Computed values

C18H16N2S4 (P21/c) was studied in r2SCAN+rVV10, where its C 2p orbital occupancy per atom equals 2.8, its band center ε_2p − E_VBM of occupied C states equals -5.03 eV, its H 1s orbital occupancy per atom equals 0.7, its band center ε_1s − E_VBM of occupied H states equals -5.71 eV, its N 2p orbital occupancy per atom equals 3.6 and its band center ε_2p − E_VBM of occupied N states equals -3.87 eV.
Within r2SCAN, HfZrMoRh (P4mm) is found to have a Hf 5d orbital occupancy per atom of 2.9, a DOS-weighted average of E − EF over occupied Hf 5d states of -2.20 eV, a Zr 4d orbital occupancy per atom of 3.0, a DOS-weighted average of E − EF over occupied Zr 4d states of -2.09 eV, a Mo 4d orbital occupancy per atom of 5.4 and a DOS-weighted average of E − EF over occupied Mo 4d states of -1.55 eV.